First-principles data

compound	symmetry	system	functional	phonon thermal conductivity in the a direction inside one 100 nm grain [W/m·K]	single-grain lattice thermal conductivity κl (b axis, 100 nm grain) [W/m·K]	κL along c in a single 100 nm grain [W/m·K]
barium tin sulfide Ba₃Sn₂S₇	P2₁/c, no. 14	300 K	r2SCAN+rVV10	0.43	0.44	0.46
CaAl2Sb2O7	R32	at 300 K	r2SCAN	3.6	3.6	2.9